Q: What does DFT-r2SCAN give for Nb1 O6 Pb2 Sc1 (space group No. 25)?
A: The unit-cell volume is 139.2 Å³ and the number of atoms in the cell is 10.

Task: estimate the DFT-PBEsol result for Ca1 Mg6 N6 Sr2 (space group No. 162).
Answer: unit-cell volume (Z = 1) 208.1 Å³

Task: estimate the BEEF-vdW result for Ba1 Ca3 Sr1 Te5 (space group No. 8).
Answer: unit-cell volume 737.4 Å³ and number of atoms in the cell 20

Q: What does r2SCAN+D3(BJ) give for In3Ga5N8 (space group P3m1)?
A: The unit-cell volume is 204.7 Å³ and the number of formula units Z is 1.

Q: What does DFT-r2SCAN give for GaSnIrS2 (space group Cm)?
A: The unit-cell volume is 199.4 Å³ and the number of atoms in the cell is 10.

Q: What does DFT-PBEsol give for Br2 Mn1 (space group No. 164)?
A: The unit-cell volume is 80.70 Å³, the number of formula units Z is 1 and the volume per atom is 26.90 Å³.

Q: What does LAK give for sulvanite-type Cu3NbSe4?
A: The unit-cell volume (8 atoms) is 192.3 Å³.

Task: estimate the DFT-PBEsol result for BaSrMo2O8 (space group Pm).
Answer: unit-cell volume 192.3 Å³ and number of formula units Z 1

Task: estimate the OFR2 result for As1 Ba1 Ru1 (space group No. 129).
Answer: unit-cell volume (Z = 2) 169.2 Å³

Task: estimate the DFT-PBE result for B4 Ta5 W1 (space group No. 83).
Answer: unit-cell volume 125.1 Å³ and number of formula units Z 1

Q: What does DFT-r2SCAN give for Na2Pd3Sn2 (space group R-3m)?
A: The unit-cell volume (hexagonal axes, Z = 3) is 418.3 Å³.

Task: estimate the DFT-r2SCAN result for Al1 Co1 Fe1 Si1 (space group No. 216).
Answer: unit-cell volume (Z = 4) 170.9 Å³

Task: estimate the DFT-r2SCAN result for Na3AgO (space group Pm-3m).
Answer: unit-cell volume (5 atoms) 96.48 Å³

Task: estimate the rVV10 result for Nd10 O1 Se14 (space group No. 142).
Answer: unit-cell volume 5296 Å³ and number of atoms in the cell 200

Q: What does DFT-r2SCAN give for Mg4SeTe3 (space group I-42m)?
A: The unit-cell volume (16 atoms) is 508.0 Å³.

Q: What does GFN1-xTB (tight binding) give for Se2 Zr1 (space group No. 160) (remark: doubtful: it relaxed to a cell whose proportions differ from the given one's by over 8%)?
A: The unit-cell volume (hexagonal axes) is 214.4 Å³ and the number of atoms in the cell is 9.

Q: What does DFT-HSE06 give for dolomite-type MgCd(CO3)2?
A: The unit-cell volume (hexagonal axes, 30 atoms) is 311.7 Å³ and the volume per atom is 10.39 Å³.

Q: What does HISS give for Cu2 Hg1 S2 Se2 Sn1 (space group No. 42)?
A: The unit-cell volume is 732.2 Å³ and the number of formula units Z is 4.

Q: What does DFT-PBE give for GdGa2AlO6 (space group Cm)?
A: The unit-cell volume (20 atoms) is 242.2 Å³.

Task: estimate the DFT-r2SCAN result for AcGaThN2 (space group P21/m).
Answer: unit-cell volume 187.5 Å³ and number of formula units Z 2

Task: estimate the rev-vdW-DF2 result for Mo1 Nb1 S4 (space group No. 8).
Answer: unit-cell volume 222.9 Å³, number of formula units Z 2 and volume per atom 18.57 Å³

Q: What does r2SCAN+rVV10 give for Mn1 Na1 O4 (space group No. 14)?
A: The unit-cell volume is 321.6 Å³, the number of atoms in the cell is 24 and the volume per atom is 13.40 Å³.

Q: What does DFT-HSE06 give for Cu1 Sc1 Se3 Sr1 (space group No. 63)?
A: The unit-cell volume is 547.2 Å³, the number of atoms in the cell is 24 and the volume per atom is 22.80 Å³.

Task: estimate the SevenNet-0 (machine-learned potential) result for fluorite-type PtAl2.
Answer: unit-cell volume 210.4 Å³ and number of formula units Z 4